Simulation summary

Task: estimate the MACE-MPA-0 (machine-learned potential) result for Ga<sub>3</sub>B<sub>4</sub>P<sub>7</sub> (I-4m2).
Answer: volume of the unit cell 417.1 Å³, number of formula units Z 2 and volume per atom 14.90 Å³

Q: What does PBE give for CsNaF<sub>2</sub> (R-3m)?
A: The volume of the unit cell (hexagonal axes) is 241.3 Å³ and the number of formula units Z is 3.

Task: estimate the HSEsol result for WTiSn<sub>2</sub>S<sub>8</sub> (C2/m).
Answer: volume of the unit cell (24 atoms) 517.9 Å³

Task: estimate the LDA result for beryllium monoxide (F-43m).
Answer: volume of the unit cell 54.13 Å³, number of atoms in the cell 8 and volume per atom 6.766 Å³

Task: estimate the r²SCAN result for AgCa₂N (Cmcm, orthorhombic).
Answer: volume of the unit cell 324.4 Å³ and number of atoms in the cell 16

Q: What does r²SCAN give for TiWCN (R3m)?
A: The volume of the unit cell (hexagonal axes, 12 atoms) is 121.1 Å³.

Q: What does r²SCAN give for Hf<sub>3</sub>TcNi<sub>2</sub>Sb<sub>3</sub> (I-4m2)?
A: The volume of the unit cell is 353.0 Å³ and the number of atoms in the cell is 18.

Task: estimate the r2SCANh result for MnVF<sub>6</sub> (R-3).
Answer: volume of the unit cell (hexagonal axes, 24 atoms) 316.8 Å³ and volume per atom 13.20 Å³

Q: What does EAM (force field) give for TaW6 (R-3m)?
A: The volume of the unit cell (hexagonal axes) is 338.0 Å³, the number of atoms in the cell is 21 and the volume per atom is 16.10 Å³.

Task: estimate the GFN1-xTB (tight binding) result for ordered W<sub>0.5</sub>Mo<sub>0.5</sub>Se<sub>2</sub> (P-6m2).
Answer: volume of the unit cell (6 atoms) 116.1 Å³

Task: estimate the r²SCAN result for FeNiAs<sub>2</sub> (Pmma).
Answer: volume of the unit cell (Z = 2) 115.6 Å³ and volume per atom 14.45 Å³

Task: estimate the r²SCAN result for Na<sub>3</sub>BiV<sub>2</sub>O<sub>8</sub> (P-3).
Answer: volume of the unit cell 209.3 Å³, number of atoms in the cell 14 and volume per atom 14.95 Å³

Task: estimate the GFN1-xTB (tight binding) result for Nb4GaS8 (F-43m).
Answer: volume of the unit cell (Z = 4) 915.2 Å³

Q: What does r²SCAN give for TaTiMo<sub>4</sub> (P-3m1)?
A: The volume of the unit cell is 95.85 Å³, the number of formula units Z is 1 and the volume per atom is 15.98 Å³.

Q: What does PBEsol give for MgLu<sub>2</sub>B<sub>6</sub> (P6<sub>3</sub>/mmc)?
A: The volume of the unit cell (Z = 2) is 188.7 Å³.

Task: estimate the r²SCAN result for GaSb3N4 (P-43m).
Answer: volume of the unit cell (8 atoms) 133.1 Å³

Task: estimate the r²SCAN result for KBaMgGaS<sub>4</sub> (I-4).
Answer: volume of the unit cell (16 atoms) 409.6 Å³

Task: estimate the r²SCAN result for zinc selenogallate (P-42m).
Answer: volume of the unit cell 168.0 Å³ and number of formula units Z 1

Task: estimate the HSE06 result for Mg<sub>2</sub>CdHgSSe<sub>3</sub> (Amm2).
Answer: volume of the unit cell 428.9 Å³ and number of formula units Z 2

Task: estimate the r²SCAN result for In<sub>4</sub>Al<sub>3</sub>Sb<sub>2</sub>As<sub>5</sub> (R3m).
Answer: volume of the unit cell (hexagonal axes, 42 atoms) 1171 Å³

Q: What does r²SCAN give for Cd3HgTe4 (R3m)?
A: The volume of the unit cell (hexagonal axes) is 847.6 Å³ and the number of formula units Z is 3.

Task: estimate the r²SCAN result for GaTaO<sub>2</sub> (Cmcm).
Answer: volume of the unit cell (16 atoms) 268.5 Å³ and volume per atom 16.78 Å³

Q: What does r2SCAN+rVV10 give for C3H5N9 (P-1)?
A: The volume of the unit cell (34 atoms) is 320.6 Å³.

Q: What does r²SCAN give for ScIn<sub>3</sub>Te<sub>6</sub> (R3)?
A: The volume of the unit cell (hexagonal axes) is 969.0 Å³, the number of atoms in the cell is 30 and the volume per atom is 32.30 Å³.